DFT results

crystal, space group, theory, remark, result
monoclinic TaNbVO₆, Cm, LDA+U, another spin order may be lower, magnetic moment per formula unit 3.00 μB
tetragonal Re₂AlSi₃, P4mm, r2SCAN, -, total magnetic moment 0.00 μB/formula unit
orthorhombic SrMgO₂, Pnma, r2SCAN, -, total magnetic moment per formula unit 0.00 μB
tetragonal TiMo, P4/mmm, revTPSS, -, net magnetic moment 0.29 μB/formula unit
tetragonal Pd₅ZnSe, P4/mmm, r2SCAN, -, magnetic moment 0.00 μB/formula unit
hexagonal CrS, P6₃/mmc, r2SCAN, -, magnetic moment 0.00 μB/formula unit
monoclinic Sc₅O₂, C2/c, r2SCAN, -, total magnetic moment 0.00 μB per formula unit
hexagonal FeSe, P6₃/mmc, HSE06, -, total spin moment 0.00 μB per formula unit